1. Sn3CGe2 in I-4m2: PET-OMAD-S (machine-learned potential) unit cell volume (12 atoms) 285.1 Å³, volume per atom 23.76 Å³
2. TaW2Mo3 in P4/mmm, #123: HSE06 unit cell volume 95.46 Å³, number of atoms in the cell 6
3. Co3Rh4 in I4/mmm, #139: r2SCAN unit cell volume 179.8 Å³, number of atoms in the cell 14
4. Mg5Ag6Au in Immm, #71: r2SCAN unit cell volume 425.3 Å³, number of formula units Z 2
5. LiC in Immm, #71: PBEsol unit cell volume 92.58 Å³, number of atoms in the cell 8
6. βII-dilithium manganese silicate: r2SCAN unit cell volume 166.9 Å³, number of atoms in the cell 16, volume per atom 10.43 Å³
7. Ga7P2Bi2Sb3 in R3m: HSE06 unit cell volume (hexagonal axes) 1143 Å³, number of atoms in the cell 42
8. Rb2FeRuO6 in R3m: MACE-MPA-0 (machine-learned potential) unit cell volume (hexagonal axes) 501.8 Å³, number of formula units Z 3
9. zinc blende indium monophosphide: PBE+D4 unit cell volume 204.4 Å³, number of formula units Z 4
10. AgBr3 in R-3m, #166: PBEsol unit cell volume (hexagonal axes) 360.9 Å³, number of atoms in the cell 12
11. TiTaO4 in Cmmm, #65: MACE-MPA-0 (machine-learned potential) unit cell volume 137.1 Å³, number of formula units Z 2
12. Al3Ga2P3Sb2 in R3m: r2SCAN unit cell volume (hexagonal axes, 30 atoms) 711.9 Å³
13. PtTeF2 in P2_1/m, #11: r2SCAN+rVV10+SOC unit cell volume 137.8 Å³, number of atoms in the cell 8, volume per atom 17.23 Å³
14. CoMg in Pm-3m, #221: LDA unit cell volume (Z = 1) 25.80 Å³
15. Cr3Si2O7 in P-3m1: r2SCAN+U unit cell volume (Z = 1) 175.8 Å³
16. YScInN3 in I4mm, #107: LDA unit cell volume (12 atoms) 149.7 Å³